First-principles data

Calculations on monoclinic Bi2CoSnO6 (space group P2_1/c, #14) (absolute temperature 300 K) with r2SCAN+U yield a cubic forces at classical thermal displacements percent of harmonic of 15, a four phonon percent of heat carrying phonons scattering of 32 and a tunnelling percent of conductivity of 42.
With r²SCAN, we obtain for beta-HfB2O5 (absolute temperature 300 K) a cubic forces at classical thermal displacements percent of harmonic of 10, a four phonon percent of heat carrying phonons scattering of 2 and a tunnelling percent of conductivity of 4.
With r2SCAN+U, we obtain for monoclinic InAlCrF6 (space group C2, #5) (absolute temperature 300 K) a cubic forces at classical thermal displacements percent of harmonic of 18, a four phonon percent of heat carrying phonons scattering of 24 and a tunnelling percent of conductivity of 36.
With r2SCAN+rVV10, we obtain for orthorhombic Ga5As3Se3 (space group Pmm2, #25) (absolute temperature 600 K) a cubic forces at classical thermal displacements percent of harmonic of 24, a four phonon percent of heat carrying phonons scattering of 23 and a tunnelling percent of conductivity of 3.
With r2SCAN+rVV10, we obtain for orthorhombic LaYTe3 (space group Cmcm, #63) (absolute temperature 600 K) a cubic forces at classical thermal displacements percent of harmonic of 26, a four phonon percent of heat carrying phonons scattering of 23 and a tunnelling percent of conductivity of 24.
Calculations on monoclinic V3Se4 (space group C2/m, #12) (absolute temperature 300 K) with r²SCAN yield a cubic forces at classical thermal displacements percent of harmonic of 17, a four phonon percent of heat carrying phonons scattering of 4 and a tunnelling percent of conductivity of 2.
With r2SCAN+U, we obtain for rutile-type vanadium difluoride (absolute temperature 300 K) a cubic forces at classical thermal displacements percent of harmonic of 21, a four phonon percent of heat carrying phonons scattering of 13 and a tunnelling percent of conductivity of 2.
With r²SCAN, we obtain for BaCa2F6 (space group C2/m) (at 300 K) a cubic forces at classical thermal displacements percent of harmonic of 23, a four phonon percent of heat carrying phonons scattering of 27 and a tunnelling percent of conductivity of 21.
Calculations on orthorhombic hafnium oxyphosphate (Hf2O(PO4)2) (space group Cmce, #64) (absolute temperature 600 K) with r²SCAN yield a cubic forces at classical thermal displacements percent of harmonic of 17, a four phonon percent of heat carrying phonons scattering of 19 and a tunnelling percent of conductivity of 18.
Calculations on cubic AgCo5S8 (space group F-43m, #216) (absolute temperature 600 K) with r²SCAN yield a cubic forces at classical thermal displacements percent of harmonic of 22, a four phonon percent of heat carrying phonons scattering of 9 and a tunnelling percent of conductivity of 3.
With r²SCAN, we obtain for monoclinic Ca2Zn2As3 (space group C2/m, #12) (absolute temperature 300 K) a cubic forces at classical thermal displacements percent of harmonic of 22, a four phonon percent of heat carrying phonons scattering of 7 and a tunnelling percent of conductivity of 11.
Calculations on tetragonal Cu9SbAs2S12 (space group I-42m, #121) (absolute temperature 300 K) with r²SCAN yield a cubic forces at classical thermal displacements percent of harmonic of 24 and a four phonon percent of heat carrying phonons scattering of 15.
Calculations on monoclinic YBiO4 (space group P2/c, #13) (absolute temperature 300 K) with r²SCAN yield a cubic forces at classical thermal displacements percent of harmonic of 16, a four phonon percent of heat carrying phonons scattering of 7 and a tunnelling percent of conductivity of 10.
Calculations on MgZnSi2P4 (space group I-4) (at 300 K) with r²SCAN yield a cubic forces at classical thermal displacements percent of harmonic of 16, a four phonon percent of heat carrying phonons scattering of 6 and a tunnelling percent of conductivity of 1.
With r²SCAN, we obtain for rhombohedral ordered Mg0.8Hg0.2S (space group R3m, #160) (absolute temperature 300 K) a cubic forces at classical thermal displacements percent of harmonic of 23, a four phonon percent of heat carrying phonons scattering of 20 and a tunnelling percent of conductivity of 4.
With r²SCAN, we obtain for tetragonal CuZn2AlS4 (space group I-42m, #121) (absolute temperature 600 K) a cubic forces at classical thermal displacements percent of harmonic of 28, a four phonon percent of heat carrying phonons scattering of 24 and a tunnelling percent of conductivity of 4.
Calculations on tetragonal LiCu2SbS4 (space group I-42m, #121) (absolute temperature 300 K) with r²SCAN yield a cubic forces at classical thermal displacements percent of harmonic of 24, a four phonon percent of heat carrying phonons scattering of 16 and a tunnelling percent of conductivity of 3.
Calculations on monoclinic CaNi2O4 (space group P2/c, #13) (absolute temperature 600 K) with r2SCAN+U yield a cubic forces at classical thermal displacements percent of harmonic of 21, a four phonon percent of heat carrying phonons scattering of 7 and a tunnelling percent of conductivity of 22.
Calculations on tetragonal Nb5Ge3 (absolute temperature 300 K) with r²SCAN yield a cubic forces at classical thermal displacements percent of harmonic of 12, a four phonon percent of heat carrying phonons scattering of 4 and a tunnelling percent of conductivity of 2.
With r²SCAN, we obtain for orthorhombic BaMgSi (space group Pnma, #62) (absolute temperature 300 K) a cubic forces at classical thermal displacements percent of harmonic of 18, a four phonon percent of heat carrying phonons scattering of 8 and a tunnelling percent of conductivity of 5.
Calculations on rhombohedral ordered Ba0.5Sr0.5F (space group R-3m, #166) (absolute temperature 300 K) with r²SCAN yield a cubic forces at classical thermal displacements percent of harmonic of 30, a four phonon percent of heat carrying phonons scattering of 8 and a tunnelling percent of conductivity of 2.
Calculations on tetragonal CeMnAsO (space group P4/nmm, #129) (absolute temperature 600 K) with r²SCAN yield a cubic forces at classical thermal displacements percent of harmonic of 25, a four phonon percent of heat carrying phonons scattering of 13 and a tunnelling percent of conductivity of 3.
Calculations on tetragonal AgCuCdSiSe4 (space group I-4, #82) (absolute temperature 300 K) with r²SCAN yield a cubic forces at classical thermal displacements percent of harmonic of 22, a four phonon percent of heat carrying phonons scattering of 24 and a tunnelling percent of conductivity of 10.
With r²SCAN, we obtain for monoclinic ordered Sc0.25Al0.75N (space group Cm, #8) (absolute temperature 300 K) a cubic forces at classical thermal displacements percent of harmonic of 13, a four phonon percent of heat carrying phonons scattering of 2 and a tunnelling percent of conductivity of 0.00.
Calculations on orthorhombic Dy2HfS5 (space group Pnma, #62) (absolute temperature 300 K) with r²SCAN yield a cubic forces at classical thermal displacements percent of harmonic of 15, a four phonon percent of heat carrying phonons scattering of 4 and a tunnelling percent of conductivity of 8.
Calculations on CdZnTeSe (space group I212121) (at 300 K) with r2SCAN+rVV10 yield a cubic forces at classical thermal displacements percent of harmonic of 23, a four phonon percent of heat carrying phonons scattering of 20 and a tunnelling percent of conductivity of 2.
Calculations on rhombohedral MgTi2VO6 (space group R3, #146) (absolute temperature 600 K) with r2SCAN+U yield a cubic forces at classical thermal displacements percent of harmonic of 22, a four phonon percent of heat carrying phonons scattering of 6 and a tunnelling percent of conductivity of 13.
Calculations on BaO (space group P63/mmc) (at 300 K) with r2SCAN+rVV10 yield a cubic forces at classical thermal displacements percent of harmonic of 20, a four phonon percent of heat carrying phonons scattering of 9 and a tunnelling percent of conductivity of 2.
Calculations on triclinic FeV(PO4)2F2 (space group P-1, #2) (absolute temperature 300 K) with r2SCAN+U yield a cubic forces at classical thermal displacements percent of harmonic of 14, a four phonon percent of heat carrying phonons scattering of 10 and a tunnelling percent of conductivity of 7.
With r2SCAN+U, we obtain for tetragonal nickel(II) antimonate (NiSb2O6) (space group P4_2/mnm, #136) (absolute temperature 300 K) a cubic forces at classical thermal displacements percent of harmonic of 13, a four phonon percent of heat carrying phonons scattering of 3 and a tunnelling percent of conductivity of 1.
With r2SCAN+U, we obtain for monoclinic InMoO4 (space group P2_1/c, #14) (absolute temperature 300 K) a cubic forces at classical thermal displacements percent of harmonic of 15, a four phonon percent of heat carrying phonons scattering of 5 and a tunnelling percent of conductivity of 8.
Calculations on hexagonal ordered W0.75Mo0.25S2 (space group P-6m2, #187) (absolute temperature 300 K) with r2SCAN+rVV10 yield a cubic forces at classical thermal displacements percent of harmonic of 12, a four phonon percent of heat carrying phonons scattering of 4 and a tunnelling percent of conductivity of 0.00.